1. Mg-Ti-Al compound Mg3Ti2Al18 (space group Fd-3m), (100)-oriented surface, terminated by 4 Al, with Al beneath: r2SCAN workfunction 4.20 eV
2. Y-Sc-In compound Y3ScIn12 (space group P4/mmm), (114)-oriented surface, Y3ScIn12-terminated, with Y3ScIn12 beneath: r2SCAN workfunction 4.05 eV